| Compound | Symmetry | Functional | Result |
|---|---|---|---|
| tantalum silicide Ta5Si | Cmmm | DFT-r2SCAN | states at the Fermi level per eV per atom of its element (Ta 5d) 0.55; states at the Fermi level per eV per atom of its element (Si 3p) 0.094 |
| Sc-Au compound ScAu5 | P-62m | DFT-r2SCAN | states at the Fermi level per eV per atom of its element (Sc 3d) 1.45; states at the Fermi level per eV per atom of its element (Au 5d) 0.080 |
| Ti5W | P-62m | DFT-r2SCAN | states at the Fermi level per eV per atom of its element (Ti 3d) 1.30; states at the Fermi level per eV per atom of its element (W 5d) 0.92 |
| ordered Ga0.1875Al0.8125 | Amm2 | DFT-r2SCAN | states at the Fermi level per eV per atom of its element (Ga 4s) 0.13; states at the Fermi level per eV per atom of its element (Ga 4p) 0.23; states at the Fermi level per eV per atom of its element (Al 3p) 0.24 |
| scandium zirconium titanium arsenide ScZrTi2As2 | I4mm | DFT-r2SCAN | states at the Fermi level per eV per atom of its element (Sc 3d) 0.34; states at the Fermi level per eV per atom of its element (Zr 4d) 0.63; states at the Fermi level per eV per atom of its element (Ti 3d) 0.56; states at the Fermi level per eV per atom of its element (As 4s) 0.003; states at the Fermi level per eV per atom of its element (As 4p) 0.039 |
| ytterbium lead phosphide YbPb2P2 | R-3m | r2SCAN+rVV10 | states at the Fermi level per eV per atom of its element (Yb 5d) 0.024; states at the Fermi level per eV per atom of its element (Yb 4f) 0.29; states at the Fermi level per eV per atom of its element (Pb 6s) 0.020; states at the Fermi level per eV per atom of its element (Pb 6p) 0.067; states at the Fermi level per eV per atom of its element (P 3p) 0.075 |
| Pd-Au-Ga compound Pd3AuGa | P-1 | DFT-r2SCAN | states at the Fermi level per eV per atom of its element (Pd 4d) 0.33; states at the Fermi level per eV per atom of its element (Au 5d) 0.13; states at the Fermi level per eV per atom of its element (Ga 4s) 0.11; states at the Fermi level per eV per atom of its element (Ga 4p) 0.37 |
| Cu2HgMnSe4 | I-42m | DFT-r2SCAN | states at the Fermi level per eV per atom of its element (Cu 3d) 0.41; states at the Fermi level per eV per atom of its element (Hg 5d) 0.031; states at the Fermi level per eV per atom of its element (Mn 3d) 0.23; states at the Fermi level per eV per atom of its element (Se 4p) 0.42 |
| BaLaTi2O6 | P4/mmm | r2SCAN+U | states at the Fermi level per eV per atom of its element (Ba 5d) 0.032; states at the Fermi level per eV per atom of its element (La 5d) 0.044; states at the Fermi level per eV per atom of its element (La 4f) 0.059; states at the Fermi level per eV per atom of its element (Ti 3d) 0.78; states at the Fermi level per eV per atom of its element (O 2p) 0.029 |
| MnP-type NiSi | Pnma | DFT-r2SCAN | states at the Fermi level per eV per atom of its element (Ni 3d) 0.25; states at the Fermi level per eV per atom of its element (Si 3p) 0.17 |
| magnesium nickel phosphide MgNi2P2 | I4/mmm | DFT-r2SCAN | states at the Fermi level per eV per atom of its element (Ni 3d) 0.54; states at the Fermi level per eV per atom of its element (P 3p) 0.34 |
| Y-Ni-Ga-Sn compound Y2Ni4Ga3Sn | P-4m2 | DFT-r2SCAN | states at the Fermi level per eV per atom of its element (Y 4d) 0.69; states at the Fermi level per eV per atom of its element (Ni 3d) 0.61; states at the Fermi level per eV per atom of its element (Ga 4s) 0.042; states at the Fermi level per eV per atom of its element (Ga 4p) 0.43; states at the Fermi level per eV per atom of its element (Sn 5s) 0.019; states at the Fermi level per eV per atom of its element (Sn 5p) 0.33 |
| Ba-Ni compound BaNi3 | P63/mmc | DFT-r2SCAN | states at the Fermi level per eV per atom of its element (Ba 5d) 0.15; states at the Fermi level per eV per atom of its element (Ni 3d) 0.99 |
| Mg2ZrZn3 | P4/mmm | DFT-r2SCAN | states at the Fermi level per eV per atom of its element (Zr 4d) 1.04; states at the Fermi level per eV per atom of its element (Zn 3d) 0.008 |
| strontium magnesium copper germanide Sr2MgCu4Ge3 | P-4m2 | DFT-r2SCAN | states at the Fermi level per eV per atom of its element (Sr 4d) 0.52; states at the Fermi level per eV per atom of its element (Cu 3d) 0.13; states at the Fermi level per eV per atom of its element (Ge 4s) 0.031; states at the Fermi level per eV per atom of its element (Ge 4p) 0.53 |
| Cu-Ag-Au compound CuAg6Au12 | R-3 | DFT-r2SCAN | states at the Fermi level per eV per atom of its element (Cu 3d) 0.087; states at the Fermi level per eV per atom of its element (Ag 4d) 0.044; states at the Fermi level per eV per atom of its element (Au 5d) 0.087 |